| Formula | Space group | Method | Vibrational free energy (50 K) [meV/atom] | Vibrational free energy (100 K) [meV/atom] | Vibrational free energy (200 K) [meV/atom] | Vibrational free energy (298 K) [meV/atom] | Vibrational free energy (600 K) [meV/atom] | Vibrational free energy (1000 K) [meV/atom] |
|---|---|---|---|---|---|---|---|---|
| rhombohedral Ba2Pt3O8 | R-3m | r2SCAN | 64 | 62 | 51 | 33 | -59 | -237 |
| tetragonal LaRu2Ge2 | I4/mmm | r2SCAN | 31 | 28 | 9 | -21 | -154 | -390 |
| Cu2MnGeS4 | Pmn21 | r2SCAN | 38 | 35 | 18 | -9 | -132 | -355 |
| elpasolite Cs2KCuF6 | - | r2SCAN | 38 | 34 | 15 | -14 | -143 | -372 |
| monoclinic Lu(CH3ON)2(HCO2)3 | C2 | r2SCAN | 185 | 183 | 175 | 162 | 100 | -23 |
| CrNb4S8 | P63/mmc | r2SCAN | 50 | 48 | 38 | 19 | -78 | -266 |
| rock-salt NbC | Fm-3m | r2SCAN | 70 | 69 | 60 | 45 | -37 | -200 |
| SrNiSi3 | I4mm | r2SCAN | 41 | 39 | 26 | 3 | -109 | -316 |
| hexagonal FeNi3 | P6_3/mmc | r2SCAN | 39 | 38 | 25 | 2 | -110 | -317 |
| monoclinic Rb2TlBi | P2_1/m | r²SCAN+rVV10 | 7 | -6 | -49 | -104 | -318 | -661 |
| A15 Nb3Ir | - | r2SCAN | 31 | 27 | 9 | -20 | -151 | -386 |
| chalcopyrite AgInS2 | I-42d | r2SCAN | 30 | 24 | 0.0 | -34 | -182 | -437 |
| tetragonal MgPd5P | P4/mmm | r2SCAN | 32 | 29 | 10 | -18 | -149 | -383 |
| monoclinic BiCdS2Br | C2/m | r2SCAN | 25 | 18 | -8 | -45 | -202 | -470 |
| monoclinic Ag3GeP7 | P2_1/m | r2SCAN | 43 | 40 | 24 | -1 | -119 | -334 |
| K2Mg(H2P2O7)2·2H2O | P-1 | r2SCAN | 144 | 143 | 135 | 122 | 55 | -78 |
| monoclinic Rb2KTl3Cl6 | C2/m | r²SCAN+rVV10 | 14 | 5 | -30 | -76 | -262 | -569 |
| AgZn2MnSe4 | I-42m | r2SCAN | 25 | 19 | -6 | -42 | -195 | -459 |
| triclinic Ti2(SO4)3 | P-1 | r²SCAN+U | 96 | 94 | 86 | 72 | -3 | -152 |
| CuAu-I-type MnPd | - | r2SCAN | 30 | 27 | 9 | -20 | -152 | -387 |
| tetragonal LiGaV4O8 | I-4 | r²SCAN+U | 74 | 74 | 68 | 56 | -16 | -165 |
| CdGaPS | R3m | r2SCAN | 38 | 35 | 17 | -10 | -135 | -359 |
| orthorhombic CaGa2Se2S2 | Cccm | r2SCAN | 33 | 29 | 10 | -20 | -154 | -390 |
| tetragonal SrAu2Si2 | I4/mmm | r2SCAN | 27 | 21 | -3 | -39 | -190 | -450 |
| trigonal HoCrTeO6 | P-31c | r²SCAN+U | 74 | 72 | 65 | 50 | -28 | -187 |
| tetragonal Mg2ZnMnO4 | I-42m | r²SCAN+U | 66 | 65 | 57 | 41 | -42 | -208 |
| orthorhombic SrCuScS3 | Cmcm | r2SCAN | 35 | 32 | 16 | -11 | -136 | -361 |
| monoclinic Cs2Li2ThTe4 | C2/m | r²SCAN+rVV10 | 22 | 14 | -16 | -57 | -225 | -509 |
| CaCu5-type LaCu5 | - | r2SCAN | 25 | 20 | -2 | -36 | -183 | -437 |
| tetragonal ScNbSi2O8 | I-4m2 | r2SCAN | 90 | 90 | 84 | 73 | 8 | -130 |
| AuInSnSe3 | Cmcm | r²SCAN+rVV10 | 19 | 12 | -18 | -59 | -228 | -514 |
| monoclinic CsUCl4 | C2/c | r²SCAN+U | 22 | 15 | -13 | -52 | -215 | -491 |